First-principles data

crystal & symmetry & functional & remark & total magnetic moment [μB/formula unit] \\
\hline
TlCuS & P213 & r2SCAN+rVV10 & - & 0.00 \\
Mg2Ni3GeO8 & R3m & r2SCAN & the magnetic order is undecided & 4.00 \\
CaCoRhSi2 & I-4m2 & r2SCAN & - & 0.00 \\
LiRhSiO4 & P4122 & r2SCAN & - & 0.00 \\